Computed values

At the HSE12+SOC level, monoclinic Hf2TiN2 (space group C2/m) shows a unit cell volume of 128.5 Å³ and a number of atoms in the cell of 10. According to DFT-r2SCAN, tetragonal LaCuOTe (space group P4/nmm) has a unit cell volume (8 atoms) of 163.5 Å³ and a volume per atom of 20.44 Å³. At the DFT-PBEsol level, rhombohedral In3GaO6 (space group R3) shows a unit cell volume (hexagonal axes) of 355.7 Å³ and a number of formula units Z of 3. According to DFT-PBEsol, rhombohedral GaGeAs (space group R-3m) has a unit cell volume (hexagonal axes, 18 atoms) of 412.0 Å³. At the PET-OMAD-S (machine-learned potential) level, ilmenite-type MgGeO3 shows a unit cell volume (hexagonal axes, 30 atoms) of 293.7 Å³. According to DFT-r2SCAN, orthorhombic EuZn (space group Pnma) (remark: doubtful: it relaxed to a cell whose proportions differ from the given one's by over 8%) has a unit cell volume of 221.3 Å³ and a number of formula units Z of 4. At the r2SCAN+rVV10 level, UHf2Se6 (space group C2/m) shows a unit cell volume of 493.7 Å³, a number of atoms in the cell of 18 and a volume per atom of 27.43 Å³. At the HISS level, SnSiGe2 (space group Pmc21) shows a unit cell volume of 194.2 Å³ and a number of atoms in the cell of 8. According to r2SCAN+rVV10, monoclinic Cs2TlUCl6 (space group P21/c) has a unit cell volume (Z = 2) of 718.8 Å³. According to DFT-PBEsol, SrGe7N10 (space group Pc) has a unit cell volume of 504.0 Å³, a number of formula units Z of 2 and a volume per atom of 14.00 Å³. According to r2SCAN+rVV10, monoclinic B2S2O9 (space group C2) has a unit cell volume (Z = 2) of 271.7 Å³. According to RPBE, magnesite (MgCO3) (space group R-3c) has a unit cell volume (hexagonal axes) of 301.8 Å³ and a number of atoms in the cell of 30. At the DFT-PBE level, tetragonal Fe2Co2PtNi3 (space group P4mm) shows a unit cell volume of 94.45 Å³ and a number of atoms in the cell of 8. At the SevenNet-l3i5 (machine-learned potential) level, tetragonal Sr2AgO4 (space group I4/mmm) shows a unit cell volume of 212.2 Å³ and a number of atoms in the cell of 14. At the revTPSS level, hexagonal LaMg4Cu (space group P-62m) shows a unit cell volume (18 atoms) of 411.8 Å³. At the DFT-PBEsol level, Os2Al3Ga (space group C2) shows a unit cell volume (12 atoms) of 166.8 Å³ and a volume per atom of 13.90 Å³. At the DFT-r2SCAN level, tetragonal SnZn3O4 (space group P4/mmm) shows a unit cell volume (Z = 1) of 93.73 Å³ and a volume per atom of 11.72 Å³. At the DFT (LDA) level, orthorhombic LaYAl2 (space group Amm2) shows a unit cell volume of 206.6 Å³ and a number of formula units Z of 2. At the GFN1-xTB (tight binding) level, monoclinic SnSi5C6 (space group Pm) shows a unit cell volume of 138.5 Å³, a number of formula units Z of 1 and a volume per atom of 11.54 Å³. At the DFT-PBEsol level, orthorhombic MgLaLuGe2 (space group Cmmm) shows a unit cell volume of 456.4 Å³ and a number of formula units Z of 4. According to PET-OMAD-S (machine-learned potential), LiGaGe-type LiZnSb has a unit cell volume of 118.5 Å³, a number of formula units Z of 2 and a volume per atom of 19.75 Å³. At the r2SCAN+U level, monoclinic Ba3VO3(BO3) (space group P21) shows a unit cell volume of 359.7 Å³ and a number of formula units Z of 2. At the PET-MAD-S 1.6 (machine-learned potential) level, cubic Sc2PdZn (space group Fm-3m) shows a unit cell volume of 289.1 Å³, a number of formula units Z of 4 and a volume per atom of 18.07 Å³. At the DFT-PBEsol level, rhombohedral CdIn4P4S (space group R3m) shows a unit cell volume (hexagonal axes, 30 atoms) of 759.5 Å³ and a volume per atom of 25.32 Å³. According to DFT (LDA), cubic LaSn2TaO6 (space group Fm-3m) has a unit cell volume (40 atoms) of 612.4 Å³. At the DFT-r2SCAN level, monoclinic Pb4Cu2Se5 (space group C2/m) shows a unit cell volume of 565.2 Å³ and a number of formula units Z of 2. According to r2SCAN+D4, rocksalt MgSe has a unit cell volume of 161.2 Å³ and a number of formula units Z of 4. At the DFT-r2SCAN level, rhombohedral AgScV2Te4 (space group R3m) shows a unit cell volume (hexagonal axes) of 628.8 Å³, a number of formula units Z of 3 and a volume per atom of 26.20 Å³. At the DFT-PBEsol level, tetragonal BaAg2GeSe4 (space group I-42m) shows a unit cell volume of 413.4 Å³, a number of atoms in the cell of 16 and a volume per atom of 25.84 Å³. According to MACE-MPA-0 (machine-learned potential), tetragonal Ba3Lu2O6 (space group I4/mmm) has a unit cell volume (Z = 2) of 405.5 Å³. At the DFT-HSE06 level, cubic NbAgCo4 (space group F-43m) (remark: doubtful) shows a unit cell volume (Z = 4) of 331.6 Å³ and a volume per atom of 13.82 Å³. At the DFT-r2SCAN level, orthorhombic K5RhO4 (space group Pmmn) shows a unit cell volume (Z = 2) of 357.8 Å³.